Calculated properties

At the r2SCAN level, the (100) surface of Ba2Y2O5 (C2/m) (ending in O over Ba) shows a surface energy per unit area of 0.57 J/m2. According to r2SCAN, the orthorhombic AlNbHf2 (1 1 1) surface (Cmcm) has a surface energy per unit area of 2.20 J/m2. According to r2SCAN, the hexagonal GaCo3Ge2 (10-11) surface (P6/mmm) (outermost layer a half layer of Co, subsurface Ge) has a surface energy per unit area of 1.80 J/m2. According to r2SCAN, the orthorhombic Zr2LiN3 (0 1 0) surface (Cmcm) has a surface energy per unit area of 1.31 J/m2. According to r2SCAN, the (11-21) surface of MnFe5 (P63mc) has a surface energy per unit area of 2.01 J/m2. According to r2SCAN, the monoclinic RuPS (1 0 0) surface (P2_1/c) (outermost layer S, subsurface Ru) has a surface energy per unit area of 0.91 J/m2. According to PBEsol, the cubic Rb2PoBr6 (1 1 1) surface (Fm-3m) (12.5 Å film) has a surface energy per unit area of 0.05 J/m2. At the r2SCAN+SOC level, the (010) surface of Ca4AuSnN2 (Amm2) (8.7 Å film) (remark: doubtful: it includes the strain energy of another functional's geometry) shows a surface energy per unit area of 1.13 J/m2. According to r2SCAN, the tetragonal GaNi4Zr4Ge2As (2 1 3) surface (I-42m) (no spin) (remark: may be polar) has a surface energy per unit area of 2.20 J/m2. At the r2SCAN+rVV10 level, the triclinic SnCd15Hg8Se8S16 (0 1 -1) surface (P1) shows a surface energy per unit area of 0.39 J/m2. According to r2SCAN, the hexagonal CuEuAs (10-12) surface (P6_3/mmc) (outermost layer CuAs, subsurface 2 Eu) has a surface energy per unit area of 0.91 J/m2. At the r2SCAN+rVV10 level, the tetragonal AgNdCl4 (1 0 2) surface (P4/nbm) (remark: perhaps lowered by a distortion) shows a surface energy per unit area of 0.40 J/m2. At the PBEsol level, the tetragonal Si4CGe3 (1 0 0) surface (I-42m) (10.5 Å film) shows a surface energy per unit area of 1.39 J/m2. At the r2SCAN level, the orthorhombic TiAlCaN3 (1 3 1) surface (Cmcm) (remark: perhaps lowered by a distortion) shows a surface energy per unit area of 1.00 J/m2. At the r2SCAN level, the (211) surface of Mo2ReAl (Fm-3m) shows a surface energy per unit area of 2.57 J/m2. At the r2SCAN+rVV10 level, a (2 1 0) slab of argutite (germanium(IV) oxide) shows a surface energy per unit area of 1.70 J/m2. According to r2SCAN, the monoclinic BePO2N (4 0 -1) surface (Cm) (remark: may be polar) has a surface energy per unit area of 1.29 J/m2. According to r2SCAN, the (111) surface of AgMg26Se26At (Cm) has a surface energy per unit area of 0.51 J/m2. At the r2SCAN level, the cubic Ni4ThDy (3 1 1) surface (F-43m) (no spin) shows a surface energy per unit area of 1.43 J/m2. At the r2SCAN level, a (10-11) slab of hexagonal trihafnium tetranitride (Hf3N4) (P6_3/m) (remark: perhaps lowered by a distortion) shows a surface energy per unit area of 1.51 J/m2. According to r2SCAN+rVV10, the monoclinic InCdAgS3 (1 1 0) surface (Cc) has a surface energy per unit area of 0.54 J/m2. At the r2SCAN level, the hexagonal WMgN2 (0001) surface (P-6m2) (remark: may be polar) shows a surface energy per unit area of 3.20 J/m2. According to PBEsol, the monoclinic RuTl2Cl2Br4 (0 0 1) surface (C2/m) (17.5 Å film) has a surface energy per unit area of 0.09 J/m2. At the r2SCAN level, the rhombohedral BiCa2SbO6 (11-26) surface (R3) shows a surface energy per unit area of 1.05 J/m2. According to r2SCAN, the orthorhombic VYB4 (1 1 0) surface (Pbam) has a surface energy per unit area of 2.76 J/m2. According to PBEsol, the hexagonal ScCsS2 (11-20) surface (P6_3/mmc) (3.8 Å film) has a surface energy per unit area of 0.28 J/m2. At the r2SCAN level, the monoclinic BiLaO4 (0 2 1) surface (C2/c) shows a surface energy per unit area of 0.71 J/m2. According to LDA, the tetragonal RuSr2LiO6 (1 0 0) surface (I4/m) (8.2 Å film) (remark: doubtful: it includes the strain energy of another functional's geometry) has a surface energy per unit area of 1.36 J/m2. According to r2SCAN+rVV10, the tetragonal AlInCdSe4 (1 0 1) surface (I-4) (remark: may be polar) has a surface energy per unit area of 0.56 J/m2. At the r2SCAN level, the tetragonal Ga4Ti2Tb (1 0 1) surface (I4/mmm) (8.4 Å film) (remark: doubtful: the cell isn't fully relaxed) shows a surface energy per unit area of 1.24 J/m2. According to r2SCAN, the (0001) surface of MgPtAl2O6 (R3) has a surface energy per unit area of 1.77 J/m2. At the r2SCAN+rVV10 level, a (0 0 1) slab of monoclinic zinc diazide (Zn(N3)2) (P2_1/c) shows a surface energy per unit area of 0.24 J/m2.